compound & symmetry & case & method & surface energy per unit area [J/m2] \\
\hline
(1 3 $\bar{3}$) GaAl$_{2}$P$_{3}$ surface & Cc & - & DFT-r2SCAN & 1.00 \\
(0 1 0) ruthenium monoboride surface & Immm & 12.3 Å thick & PET-OMAD-S (machine-learned potential) & 3.40 \\
(10$\bar{1}$1) Co$_{3}$RhSn$_{3}$Ge$_{3}$Te$_{6}$ surface & R3 & without spin polarization & DFT-r2SCAN & 0.70 \\
Y10Ga3Bi3 & P-62m & (0001) surface & DFT-r2SCAN & 0.86 \\